Computed values

[r2SCAN+rVV10] ordered Cd0.5Zn0.5Te0.5Se0.5 (space group I2_12_12_1, #24): energy above the convex hull = 44 meV per atom, cohesive energy = 2.68 eV per atom, density = 5.68 g/cm3, E_form (SOC) = -0.624 eV per atom
[r²SCAN] PrRhSn (space group P-62m): unscreened Drude ħω_p = 2.91 eV, lowest principal unscreened plasma frequency = 2.66 eV, energy of the lowest plasmon mode = 14.15 eV, solar energy absorption of an opaque layer = 47 %, VLT (10 nm film) = 20 %, width of the energy range where the principal components of Re ε differ in sign = 0.00 eV
[r2SCAN with spin–orbit coupling] Ag2Al2GeO6 (space group C2/m, #12), electrons as charge carriers: maximum power factor divided by relaxation time at 300 K = 3.4 ×10¹⁰ W/(m K² s), maximum power factor divided by relaxation time at 600 K = 9.4 ×10¹⁰ W/(m K² s), maximum power factor divided by relaxation time at 900 K = 17 ×10¹⁰ W/(m K² s)
[r2SCAN with HSE06 band edges] RuAsTe (space group P2_1/c, #14), tellurium-site nitrogen, in the growth limit that most favours this defect: formation energy at the VBM for charge state +3 = 2.64 eV, formation energy at the VBM for charge state +2 = 3.23 eV, formation energy at the VBM for charge state +1 = 3.89 eV, formation energy at the VBM for charge state 0 = 4.96 eV, formation energy at the VBM for charge state -1 = 5.75 eV
[HSE] a-Zr16.67Si16.67O66.67, silicon-site iron (remark: this method failed its lab check; a learned potential made the glass): σ of ε(0/-1) − E_VBM over sites = 0.31 eV, σ of ε(-1/-2) − E_VBM over sites = 0.34 eV
[r²SCAN] Co-Ni-Cu compound CoNi9Cu2 (space group P4/mmm, #123): distance between the nearest cobalt and nickel atoms = 2.45 Å, Ni–Ni nearest-neighbor distance = 2.45 Å, distance between the nearest nickel and copper atoms = 2.47 Å
[r2SCAN+rVV10] C2H12GaN2O11P3 (space group Cc): main component Vzz of the EFG tensor at Ga = -1.11 ×10²¹ V/m², EFG asymmetry parameter η at the Ga site = 0.99, magnitude of CQ(Ga) = 4.57 MHz, highest Ga NQR frequency = 2.64 MHz
[r2SCAN shifted to the HSE06 gap with spin–orbit coupling] ordered Hg0.125Cd0.875Te (space group F-43m, #216): n∞ = 2.79, high-frequency dielectric constant = 7.77, RI at 589 nm = 3.09, absorption threshold for vertical transitions at α = 1 μm⁻¹ = 1.10 eV, computed absorption onset relative to the band gap = 0.08 eV, absorption threshold for vertical transitions at α = 10 μm⁻¹ = 2.36 eV